- tetragonal GaAu2MgBa [I-4m2]: DFT (PBEsol) unit cell volume 232.9 Å³, number of formula units Z 2, volume per atom 23.29 Å³